DFT results

r²SCAN+rVV10 predicts that amorphous Ge16As9P7Se68 (remark: a learned potential made the glass; this method failed its lab check; its conductivities tend to be low) has a κAF at 300 K of 0.142 W/(m·K) and a thermal diffusivity at 300 K of 0.109 mm²/s.